Computed values

With r²SCAN+D3(BJ), we obtain for tetragonal Li$_2$ZnBr$_4$ (P-42m) a conventional cell volume (Z = 1) of 183.9 Å³.
Calculations on AgBi3O6 (P2/m) with HSE06 hybrid DFT yield a unit cell volume (Z = 1) of 153.6 Å³.
Calculations on tetragonal Ta$_2$Co$_5$NiAl$_4$ (I4/mmm) with MACE-MPA-0 (machine-learned potential) yield a unit cell volume of 301.9 Å³ and a number of formula units Z of 2.
With r2SCAN meta-GGA, we obtain for orthorhombic ordered ThSi$_{0.5}$Ge$_{0.5}$ (Pmc2$_1$) a cell volume of 201.2 Å³, a number of atoms in the cell of 8 and a volume per atom of 25.14 Å³.
Calculations on TaNbCu3Al3 (P4mm) with DFT (PBEsol) yield a conventional cell volume of 115.9 Å³ and a number of formula units Z of 1.
With optPBE-vdW, we obtain for orthorhombic Sc$_4$Ag$_4$AlGa$_3$ (Imm2) a unit-cell volume of 453.8 Å³ and a number of formula units Z of 2.
With PET-OMat-S (machine-learned potential), we obtain for tetragonal Ir$_3$Co$_4$Pt (P4mm) a volume of the conventional unit cell of 103.2 Å³ and a number of formula units Z of 1.
With optPBE-vdW, we obtain for triclinic Hg$_3$GeO$_4$ (P1) a cell volume V of 152.0 Å³ and a number of atoms in the cell of 8.